Calculated properties

compound; space group; method; remark; total magnetic moment per formula unit [μB]
Cu4BaRaAs4; P4/nmm; r2SCAN; -; 0.00
IrCaO3; Cmcm; PBE; "doubtful; other calculations of this phase find no net moment"; 0.51